Calculated properties

According to r2SCAN meta-GGA, Sc₃Ti₆N₈ (space group P3̄1m) has a mean atomic volume of 10.6 A^3/atom.
According to r2SCAN meta-GGA, AgInF₄ (space group Cmmm) has a principal component of the electric field gradient at the silver site of -3.44 ×10²¹ V/m², a silver electric field gradient (EFG) asymmetry parameter of 0.92, a principal component of the electric field gradient at the indium site of 12.6 ×10²¹ V/m², an indium electric field gradient (EFG) asymmetry parameter of 0.89, an In quadrupolar coupling magnitude of 236 MHz and a highest pure quadrupole resonance frequency of indium of 36.7 MHz.
At the r²SCAN with spin–orbit coupling level, holes in Nb2SbO7F (space group Cmmm) shows a Seebeck coefficient at 600 K and a carrier concentration of 1e+18 cm⁻³ of 758 μV K⁻¹, a Seebeck coefficient at 600 K and a carrier concentration of 1e+19 cm⁻³ of 560 μV K⁻¹, a Seebeck coefficient at 600 K and a carrier concentration of 1e+20 cm⁻³ of 362 μV K⁻¹ and a Seebeck coefficient at 600 K and a carrier concentration of 1e+21 cm⁻³ of 169 μV K⁻¹.
According to r²SCAN with HSE06 band edges, a N interstitial in In₂AlN₃ (space group Cmc2₁) has a (2+/+) level relative to the valence band maximum of 0.58 eV, a (2+/+) level's depth below the conduction band minimum of 1.48 eV and a (+/0) level relative to the valence band maximum of 1.94 eV.
At the r²SCAN+rVV10 level, AuSb2S2 (space group P21/m) shows a C46 of 12.3 GPa.
According to r2SCAN meta-GGA, SrLaMgRuO₆ (space group Pc) has an average Bader charge of Sr of 1.62 e, an average Bader charge of La of 2.16 e, an average Bader charge of Mg of 1.76 e, an average Bader charge of Ru of 2.10 e and an average Bader charge of O of -1.27 e.
According to HSE06+D3, Ga₂TeSe (space group Pmma) has a magnetization M of 0.00 Bohr magnetons per atom.
At the r2SCAN meta-GGA level, WNiRu (space group Pmn21) shows a D_calc of 14.34 g cm⁻³, a formation energy with respect to competing phases of 26 meV atom⁻¹, a crystal binding energy relative to isolated atoms of 6.33 eV per atom and a DOS at the Fermi level of 0.46 per eV per atom.
At the r2SCAN meta-GGA level, ZrPd₆Zn (space group P4/mmm) shows an imaginary part of the interband dielectric function at 3 eV of 21 and an imaginary part of the interband dielectric function at 5 eV of 6.5.
At the r2SCAN meta-GGA level, BiSc₂SbO₈ (space group Cmmm) (remark: without LO-TO splitting) shows a top zone-centre optical mode of 739 cm⁻¹.
At the DFT-LDA level, Cr₂Nb₂C₃Si (space group P3m1) shows a N(E) within ~0.4 eV of EF of 0.764 states/eV per atom, a spin polarization P close to the Fermi level of 26.11 % and a maximum local spin moment of 1.528 μ_B.
According to r2SCAN meta-GGA, Ca5MgZn8O2N8 (space group P63mc) has a bulk modulus B0 of 132 GPa.
At the r2SCAN meta-GGA level, MnCo₅Zn₆ (space group Immm) shows a principal component of the electric field gradient at the manganese site of 4.63 ×10²¹ V/m², a manganese electric field gradient (EFG) asymmetry parameter of 0.00, a Mn quadrupolar coupling magnitude of 37.0 MHz and a highest pure quadrupole resonance frequency of manganese of 11.1 MHz.
According to DFT (PBEsol), InAlP₂ (space group P4̄m2) (ε_biax = -3% in the (100) plane) has a frequency of the lowest Γ-point optical mode (negative values denote imaginary frequencies) of 54.92 cm⁻¹.
At the mBEEF level, Al₂Te₃ (space group I4₁md) shows an electron effective mass m* of 0.44 m₀.
At the r2SCAN meta-GGA level, La₆AgAl (space group I4/mmm) shows a hyperbolic bandwidth of 0.00 eV and an average imaginary part of the interband relative permittivity (800–2500 nm) of 55.
According to TM, Sc3VIr4 (space group R-3m) (remark: doubtful: it includes the strain energy of another functional's geometry) has a formation energy from the elements of -0.71 eV per atom.
According to r2SCAN meta-GGA, the (110) surface of HoCu4Cd (space group F-43m) (ending in HoCu2Cd over 2 Cu and, on the other side, ending in 2 Cu over HoCu2Cd) has a surface energy averaged over both terminations of 1.62 J m⁻² and an isotropic part of the mean tensile surface stress of 1.0 N/m.
At the r²SCAN+rVV10 with HSE06 band edges level, cubic GaP(110) on a tetragonal Ga₂AsP(112) [zincblende (110)] substrate, lattice match 2 (remark: not checked against measurements) shows a valence band offset (GaP relative to Ga₂AsP) of -0.37 eV and a conduction band offset (GaP relative to Ga₂AsP) of 0.08 eV.
At the r2SCAN meta-GGA level, ZrGa₃Al₂ (space group Cmmm) shows a number of 3p electrons per aluminum atom in filled states of 1.9 and an Al 3p-band center vs. EF (occupied states) of -4.71 eV.
At the r²SCAN+rVV10 level, C₁₂H₂₃NO₆ (space group P1) shows an electron m* (∥ a) of 12 m₀.
According to r2SCAN meta-GGA, ZrNiPdAl₅ (space group I4mm) has a color coordinate L* of 77, a CIELAB a* of 2, a colour coordinate b* of 3 and a CIELAB chroma C* of 4.
According to r2SCAN meta-GGA, Pd₃Zn₄ (space group Immm) has a ρλ product along the least favorable axis of 16.6 ×10⁻¹⁶ Ω m².
According to HSE06 hybrid DFT, a (110) slab of Eu₂RuH₆ (space group Fm3̄m) (10.4 Å slab) has a magnetization M of 1.56 Bohr magnetons per atom.
At the r2SCAN meta-GGA level, Sc₆Ni₂In (space group Immm) shows a plasma energy of 1.44 eV, a root-mean-square Fermi velocity of 1.27 ×10⁵ m/s, a λ × ρ0 of 33.7 ×10⁻¹⁶ Ω m², a smallest principal plasma frequency of 1.28 eV, a maximum plasma frequency of 1.56 eV and a product of bulk resistivity and mean free path (ρ0λ) along the optimal axis of 29.4 ×10⁻¹⁶ Ω m².
At the rVV10 level, V₂Sn₃S₁₀ (space group C2/m) shows a N(E) within ~0.4 eV of EF of 0.473 states/eV per atom.
At the DFT (PBEsol) level, B2 TiCo (space group Pm3̄m) (shear strain of +4.5% between the [001] and [110] directions) shows a frequency of the lowest Γ-point optical mode (negative values denote imaginary frequencies) of 226.3 cm⁻¹.
According to r2SCAN meta-GGA, Ce3Pt4 (space group R-3) has a ρλ product along the least favorable axis of 29.6 ×10⁻¹⁶ Ω m² and a spin polarization P of the electric current of -36 %.
At the r²SCAN+U level, Sr₂FeAlO₆ (space group P4/mmm) shows a vibrational Helmholtz free energy at 50 K of 59 meV atom⁻¹, a vibrational Helmholtz free energy at 100 K of 58 meV atom⁻¹, a vibrational Helmholtz free energy at 200 K of 49 meV atom⁻¹, a vibrational Helmholtz free energy at 298 K of 33 meV atom⁻¹, a vibrational Helmholtz free energy at 600 K of -56 meV atom⁻¹ and a vibrational Helmholtz free energy at 1000 K of -230 meV atom⁻¹.
According to r2SCAN meta-GGA, Ca₂RhO₄ (space group Pbam) has a principal component of the electric field gradient at the calcium site of 3.60 ×10²¹ V/m², a calcium electric field gradient (EFG) asymmetry parameter of 0.73, a Ca quadrupolar coupling magnitude of 3.55 MHz, a highest pure quadrupole resonance frequency of calcium of 0.718 MHz, a principal component of the electric field gradient at the rhodium site of -1.14 ×10²¹ V/m² and a rhodium electric field gradient (EFG) asymmetry parameter of 0.58.
According to r2SCAN meta-GGA, Sc₃Ir₂PdAl₃ (space group P6̄2m) has a reflectivity at 450 nm of 55 %, a reflectivity at 550 nm of 54 %, a reflectivity at 633 nm of 54 % and a reflectivity at 650 nm of 54 %.
At the r²SCAN+rVV10 level, YPSe₃S (space group P1̄) (temp. 300 K) shows a frequency below which phonons contribute 50% of κL of 29 cm⁻¹ and a frequency below which phonons contribute 90% of κL of 139 cm⁻¹.